{"compound": "tetragonal TiRhPdGa", "space_group": "I-4m2, #119", "method": "r²SCAN", "reflectivity for light of wavelength 450 nm [%]": 53, "reflectivity for light of wavelength 550 nm [%]": 52, "reflectivity for light of wavelength 633 nm [%]": 51, "reflectivity for light of wavelength 650 nm [%]": 51}